crystal; space group; functional; result
MoSi2P4; P6_3/mmc; r²SCAN; volume of the conventional unit cell (14 atoms) 268.0 Å³
WMoPt2; Cmmm; SevenNet-l3i5 (machine-learned potential); "volume of the conventional unit cell 123.9 Å³; number of formula units Z 2"
NiCu3; Pm-3m; PET-OMAD-S (machine-learned potential); volume of the conventional unit cell (Z = 1) 44.09 Å³
CaZn2AlSi; I-4m2; GAM; "volume of the conventional unit cell 177.7 Å³; number of formula units Z 2"
ordered Mg0.5Zn0.5Se; Pmc2_1; r²SCAN; "volume of the conventional unit cell 196.2 Å³; number of atoms in the cell 8"
Hg2Zn3Se5; R3m; r²SCAN; "volume of the conventional unit cell (hexagonal axes) 759.2 Å³; number of formula units Z 3"
Ca2Rh3Co2B4; Fmmm; BEEF-vdW; volume of the conventional unit cell (44 atoms) 570.8 Å³
SrCo2H6; Fd-3m; r²SCAN; "volume of the conventional unit cell 577.4 Å³; number of atoms in the cell 72; volume per atom 8.020 Å³"
TlSe-type InGaSe2; -; r2SCAN+rVV10; "volume of the conventional unit cell 404.5 Å³; number of formula units Z 4; volume per atom 25.28 Å³"
Zr3Cu5; P4/mmm; MACE-MPA-0 (machine-learned potential); "volume of the conventional unit cell (8 atoms) 129.0 Å³; volume per atom 16.12 Å³"
Ag3BrI2; Imm2; r2SCAN+D4; volume of the conventional unit cell (12 atoms) 398.6 Å³
GePb2O6; C222; r²SCAN; "volume of the conventional unit cell 396.8 Å³; number of atoms in the cell 18"